DFT results

r2SCAN+rVV10 predicts that RbCd₄As₃ (space group R3̄m) has an electric field gradient Vzz at Rb of -3.39 ×10²¹ V/m², an electric field gradient asymmetry η at the rubidium nucleus of 0.00, a Rb NQCC (absolute value) of 10.9 MHz and a maximum rubidium nuclear quadrupole resonance (NQR) frequency of 5.47 MHz. r2SCAN predicts that Hf₃Pd₂PtGa₃ (space group P6̄) has an electric field gradient Vzz at Ga of -3.58 ×10²¹ V/m², an electric field gradient asymmetry η at the gallium nucleus of 0.94, a Ga NQCC (absolute value) of 14.8 MHz and a maximum gallium nuclear quadrupole resonance (NQR) frequency of 8.42 MHz. r2SCAN+U+rVV10 predicts that CsTl2WBr8 (space group P2/m) has an electric field gradient Vzz at W of -19.0 ×10²¹ V/m² and an electric field gradient asymmetry η at the tungsten nucleus of 0.19. r2SCAN gives SrZn₂Ge₂ (space group C2/m) an electric field gradient Vzz at Sr of 1.89 ×10²¹ V/m², an electric field gradient asymmetry η at the strontium nucleus of 0.22, a Sr NQCC (absolute value) of 13.9 MHz, a maximum strontium nuclear quadrupole resonance (NQR) frequency of 2.31 MHz, an electric field gradient Vzz at Zn of 1.49 ×10²¹ V/m² and an electric field gradient asymmetry η at the zinc nucleus of 0.92.